{"compound": "BaNb2Co2As4", "space_group": "Amm2", "method": "DFT-r2SCAN", "conventional cell volume [Å³]": 373.0, "number of atoms in the cell": 18}